Computed values

## Al2S3 (R-3c, No. 167)
PET-MAD-S 1.6 (machine-learned potential) results
unit cell volume (hexagonal axes): 518.3 Å³
number of atoms in the cell: 30

## S5TaTe3W3 (P3m1, No. 156)
rev-vdW-DF2 results
volume of the conventional unit cell: 250.4 Å³
number of formula units Z: 1

## cubic perovskite Br3GeRb
PET-OMat-S (machine-learned potential) results
unit cell volume: 173.7 Å³
number of atoms in the cell: 5

## CaTl2GeSe4 (I-42m)
r2SCAN+rVV10 results
cell volume: 444.1 Å³
number of atoms in the cell: 16

## Ge32RhSi31 (P-43m, No. 215)
r²SCAN results
unit cell volume: 1363 Å³
number of atoms in the cell: 64

## Cd2CuPt3 (P-3m1, No. 164)
r²SCAN results
unit cell volume (6 atoms): 95.47 Å³

## F6Mn2V (P42/mnm, No. 136)
r2SCAN+U results
cell volume: 233.6 Å³
number of atoms in the cell: 18

## Co3InSn2 (P-6m2, No. 187)
r²SCAN results
volume of the unit cell: 103.3 Å³
number of atoms in the cell: 6

## BaZn(CO3)2 (R-3c)
r²SCAN results
cell volume V (hexagonal axes, 60 atoms): 744.0 Å³

## PbPoSn2Te2 (P3m1, No. 156)
r2SCAN+rVV10 results
cell volume: 200.4 Å³
number of atoms in the cell: 6
volume per atom: 33.40 Å³

## Pt8TaZn2 (C2/m, No. 12)
r²SCAN results
volume of the unit cell: 332.9 Å³
number of formula units Z: 2

## MoNb2O8 (Cm, No. 8)
HSE06 results
unit-cell volume (22 atoms): 306.0 Å³
volume per atom: 13.91 Å³

## Co7Rh3 (Amm2, No. 38)
r²SCAN results
volume of the unit cell (20 atoms): 237.0 Å³
volume per atom: 11.85 Å³

## RuCu8 (I4/mmm)
GFN1-xTB (tight binding) results
unit cell volume: 251.7 Å³
number of atoms in the cell: 18
volume per atom: 13.98 Å³

## Mn8Ta3Ti (P3m1, No. 156)
r²SCAN results
unit cell volume (Z = 1): 169.0 Å³

## C5Cr2Ta2Ti (I4/mmm, No. 139)
SevenNet-l3i5 (machine-learned potential) results
cell volume V: 202.9 Å³
number of formula units Z: 2